CeCoAl4 (space group Pmma); PBEsol, harmonic; lowest optical phonon at Γ (negative if imaginary) by PBEsol 99 cm⁻¹; highest phonon at Γ without the LO shift by PBEsol 434 cm⁻¹; lowest phonon among the waves that double the cell (negative if imaginary) by PBEsol 66 cm⁻¹; most imaginary phonon (negative, or 0 if there is none) by PBEsol 0 cm⁻¹; top of the phonon spectrum by PBEsol 445 cm⁻¹; mean phonon frequency by PBEsol 226 cm⁻¹